With MACE-MPA-0 (machine-learned potential), we obtain for GdFe2 (F-43m) a cell volume (24 atoms) of 390.2 Å³. Calculations on CdSn4S2Se3 (R3m) with PBEsol yield a cell volume (hexagonal axes, Z = 3) of 966.3 Å³. Calculations on Nd2Cu9Fe3P7 (P-6) with PBE yield a unit cell volume (21 atoms) of 299.2 Å³. Calculations on PtCu2 (P2_1/m) with r2SCAN yield a volume of the conventional unit cell (Z = 2) of 77.82 Å³. Calculations on disilicon dinitride oxide (Si2N2O) (Cmc2_1) with PBEsol yield a unit-cell volume of 240.0 Å³ and a number of atoms in the cell of 20. Calculations on CuGaO2 (Pna21) with MACE-MPA-0 (machine-learned potential) yield a unit-cell volume of 198.5 Å³, a number of atoms in the cell of 16 and a volume per atom of 12.41 Å³. With PBEsol, we obtain for TiSnGe4Si2O16 (Pmm2) a unit cell volume of 228.9 Å³ and a number of atoms in the cell of 24. With HSE06, we obtain for Li2CdSiSe3Te (Cm) a unit cell volume of 406.5 Å³ and a number of atoms in the cell of 16. Calculations on davemaoite (calcium metasilicate) (Pm-3m) with SCAN yield a unit cell volume of 45.52 Å³ and a number of atoms in the cell of 5. With PET-MAD-S 1.6 (machine-learned potential), we obtain for Bi4Te2Se (R-3m) a unit-cell volume (hexagonal axes) of 719.3 Å³, a number of formula units Z of 3 and a volume per atom of 34.25 Å³. Calculations on Cu2HgSiSe2S2 (C2) with r2SCAN yield a volume of the conventional unit cell of 332.6 Å³ and a number of formula units Z of 2. With r2SCAN, we obtain for IrCu3 (Cmmm) a volume of the conventional unit cell of 101.2 Å³, a number of formula units Z of 2 and a volume per atom of 12.65 Å³. With r2SCAN, we obtain for LaPt2Si2 (P4/nmm) a cell volume V of 182.8 Å³, a number of formula units Z of 2 and a volume per atom of 18.28 Å³. Calculations on WC-type niobium mononitride with r2SCAN yield a cell volume (2 atoms) of 21.72 Å³. Calculations on khatyrkite (Al2Cu) with PET-OMAD-S (machine-learned potential) yield a cell volume of 173.5 Å³, a number of formula units Z of 4 and a volume per atom of 14.46 Å³. Calculations on C2S (Ca2SiO4) (Pbam) with PBEsol yield a unit cell volume of 153.4 Å³, a number of formula units Z of 2 and a volume per atom of 10.96 Å³. With PBEsol, we obtain for rock-salt calcium sulphide (Fm-3m) a volume of the unit cell of 178.3 Å³ and a number of formula units Z of 4. With r2SCAN, we obtain for ScHfB4 (Immm) a cell volume of 119.3 Å³, a number of atoms in the cell of 12 and a volume per atom of 9.938 Å³. Calculations on Cd4P2I3 (Pbca) with RPBE yield a volume of the conventional unit cell of 2314 Å³, a number of atoms in the cell of 72 and a volume per atom of 32.14 Å³. With r²SCAN+rVV10, we obtain for Li2Pd(OH)6 (P-3) a volume of the unit cell (15 atoms) of 107.9 Å³. Calculations on Ta2N (P-31m) with r2SCAN yield a volume of the unit cell (9 atoms) of 119.4 Å³. With r2SCAN, we obtain for Pd2HfAl (P6_3/mmc) a conventional cell volume of 134.6 Å³ and a number of atoms in the cell of 8. Calculations on Th2Sn (I4/mcm) with r²SCAN+SOC yield a cell volume V (Z = 4) of 375.4 Å³. With PBEsol, we obtain for Mg2ScNbO6 (R3) a volume of the conventional unit cell (hexagonal axes, 30 atoms) of 327.9 Å³. With LDA, we obtain for Nowotny–Juza lithium zinc phosphide a volume of the conventional unit cell of 176.6 Å³, a number of formula units Z of 4 and a volume per atom of 14.72 Å³. Calculations on lithium chloride (LiCl) (Pnma) with r2SCAN yield a cell volume of 333.6 Å³, a number of formula units Z of 8 and a volume per atom of 20.85 Å³. Calculations on Ge2SnTiO6 (P4/mmm) with PBE yield a unit cell volume of 125.6 Å³ and a number of formula units Z of 1. With r2SCAN, we obtain for Mn2AlO6 (P-31m) a unit cell volume of 80.60 Å³ and a number of atoms in the cell of 9. With r2SCAN, we obtain for La2Co2SnSi (P4mm) a volume of the unit cell of 134.8 Å³, a number of atoms in the cell of 6 and a volume per atom of 22.46 Å³. Calculations on TaPt5 (C2/m) with HSE06 yield a unit cell volume (Z = 2) of 184.7 Å³. Calculations on In3BP4 (Pmm2) with HSE06 yield a cell volume V of 171.6 Å³ and a number of atoms in the cell of 8. Calculations on In2Ga3As5 (C2) with LDA yield a unit-cell volume of 489.6 Å³ and a number of formula units Z of 2.